Calculated properties

KTaSe2 in P6_3/mmc, #194
functional: r²SCAN
magnetic moment: 0.00 μB/formula unit

SrMoF6 in R-3m
functional: r²SCAN
remark: another spin order may be lower
total spin moment per formula unit: 2.0 μB

YFeNi4Se8 in F-43m, #216
functional: GGA-PBE
remark: another spin order may be lower
magnetic moment per formula unit: 0.75 μB

LuAsSe in P4/nmm
functional: r2SCAN+rVV10
net moment: 0.00 μB per formula unit

Mn2Pd8Si in Immm, #71
functional: r²SCAN
net moment per formula unit: 0.00 μB

VMn7C in P4/mmm, #123
functional: r²SCAN
magnetic moment per formula unit: 3.03 μB

RhIrO4 in P-42_1m, #113
functional: r²SCAN
remark: the magnetic order is undecided
magnetic moment: 0.00 μB/formula unit

Fe3Ir3Co8 in Cmmm, #65
functional: r²SCAN
remark: another spin order may be lower
net magnetic moment: 25.85 μB per formula unit

In2GaAs3 in Imm2, #44
functional: r²SCAN
net magnetic moment per formula unit: 0.00 μB

Ba2LuWO6 in I4/mmm, #139
functional: r2SCAN+U
total magnetic moment: 0.00 μB per formula unit

RbAgCdS2 in P2_1/c, #14
functional: r2SCAN+rVV10
magnetic moment: 0.00 μB/formula unit

Ta3Co7B2 in R-3m, #166
functional: GGA-PBE
total magnetic moment: 0.00 μB per formula unit

Ba3MnN3 in P63/m
functional: r²SCAN
total spin moment: 0.00 μB/formula unit

Li3Pr3W2O12 garnet
functional: r²SCAN
remark: 4f moments left out
magnetic moment per formula unit: 0.00 μB

NbFeAl in Amm2, #38
functional: r²SCAN
net moment: 0.97 μB per formula unit

Ba2SrSi3O9 in P63/m
functional: r²SCAN
magnetic moment per formula unit: 0.00 μB

BiNbO4 (bismuth orthoniobate) in I4_1/a, #88
functional: r2SCAN+rVV10
net magnetic moment per formula unit: 0.00 μB

Ir5RhCo10 in C222
functional: GGA-PBEsol
remark: doubtful; another spin order may be lower
net moment: 13.40 μB/formula unit

NdB6 (neodymium hexaboride) in Pm-3m, #221
functional: GGA-PBE
remark: not the ground state
total magnetic moment: 3.54 μB per formula unit

CsV2F6 in P6_3/mmc, #194
functional: r2SCAN+U
magnetic moment: 0.00 μB/formula unit

NaNiSi2O6 in C2/c
functional: r²SCAN
total magnetic moment: 0.00 μB per formula unit

MnCo3 in Pm-3m, #221
functional: GGA-PBEsol
net magnetic moment per formula unit: 1.31 μB

ThTi2Fe9 in R-3m, #166
functional: r²SCAN
total magnetic moment: 17.81 μB per formula unit

SrSn3As4 in R-3m, #166
functional: r2SCAN+rVV10
total magnetic moment: 0.00 μB per formula unit

Ta3VS10 in P4mm, #99
functional: GGA-PBEsol
remark: another spin order may be lower
total spin moment: 0.89 μB per formula unit

NdZnIn in P6_3/mmc, #194
functional: r²SCAN
remark: 4f moments left out
net magnetic moment: 0.00 μB/formula unit

BaYFe4O7 in P1, #1
functional: PBE+U
magnetic moment: 1.00 μB per formula unit

ScRh2CoB in P4/mmm, #123
functional: mBEEF
total spin moment: 1.00 μB/formula unit

KSnS2 in P6_3/mmc, #194
functional: rev-vdW-DF2
magnetic moment: 0.00 μB/formula unit

NiMn3O7 in R-3
functional: r²SCAN
remark: another spin order may be lower
magnetic moment: 7.00 μB per formula unit

MnPd14Zn in Amm2, #38
functional: r²SCAN
total magnetic moment: 8.25 μB/formula unit

Sr2FeSnO6 in P4/mmm, #123
functional: r²SCAN
remark: the magnetic order is undecided
magnetic moment: 0.00 μB per formula unit